When the GeO2(10-11) (P3121)/TiO2(100) (P42/mnm) interface is calculated with r²SCAN+rVV10, the minimum interfacial distance is 1.77 Å. We ran r²SCAN+rVV10 on the SiO2(100) (I-42d)/InS(010) (Pnnm) interface and found that its minimum interfacial distance is 2.04 Å. We ran r²SCAN+rVV10 on the TaN(11-20) (P-62m)/AlInAs2(001) (P-4m2) [zincblende (100)] interface and found that its minimum interfacial distance is 2.19 Å. When the MnAl(201) (P4/mmm)/Li3N(10-10) (P6/mmm) interface is calculated with r²SCAN+rVV10, the minimum interfacial distance is 1.91 Å and the interfacial dipole is 2.65 eV. We ran r²SCAN+rVV10 on the Ti3Al(0001) (P63/mmc)/MgAl2O4(111) (Fd-3m) interface and found that its minimum interfacial distance is 2.01 Å and its interfacial dipole is 4.09 eV. When P-6m2 WC(10-10) on Pm-3m TlBr(110) is calculated with r²SCAN+rVV10, the minimum interfacial distance is 3.26 Å and the interfacial dipole is 0.08 eV. When Fm-3m Pd(111) on P63/mmc GaSe(0001) is calculated with r²SCAN+rVV10, the minimum interfacial distance is 2.44 Å and the interfacial dipole is 0.78 eV. We ran r²SCAN+rVV10 on the In(101) (I4/mmm)/PbF2(110) (Fm-3m) interface and found that its minimum interfacial distance is 2.45 Å and its interfacial dipole is 0.656 eV. When the SrBi2Ta2O9(100) (Cmc21)/PbSb2O6(10-12) (P-31m) interface is calculated with r²SCAN+rVV10, the minimum interfacial distance is 2.03 Å. We ran r²SCAN+rVV10 on the ScS(100) (Fm-3m)/TlCl(100) (Pm-3m) interface and found that its minimum interfacial distance is 3.08 Å. When the TaSe3(10-2) (P21/m)/MgGeAs2(110) (I-42d) interface, coincidence cell 2 is calculated with r²SCAN+rVV10, the minimum interfacial distance is 2.47 Å and the interfacial dipole is 0.397 eV. We ran r²SCAN+rVV10 on the PtSi(101) (Pnma)/GeTe(111) (Fm-3m) interface and found that its minimum interfacial distance is 2.40 Å and its interfacial dipole is 0.587 eV. When the NiAs(10-10) (P63/mmc)/Ta2O5(100) (C2/c) interface is calculated with r²SCAN+rVV10, the minimum interfacial distance is 3.03 Å and the interfacial dipole is -0.59 eV. We ran r²SCAN+rVV10 on the Fe3O4(110) (Fd-3m)/MnF2(100) (P42/mnm) interface and found that its minimum interfacial distance is 1.97 Å and its interfacial dipole is -0.0885 eV. When the TaO2(110) (P42/mnm)/Pd3P2S8(0001) (P-3m1) interface is calculated with r²SCAN+rVV10, the minimum interfacial distance is 2.34 Å and the interfacial dipole is -1.44 eV. We ran r²SCAN+rVV10 on the MoSi2(001) (I4/mmm)/GaN(10-10) (P63mc) interface and found that its minimum interfacial distance is 1.80 Å and its interfacial dipole is 0.417 eV.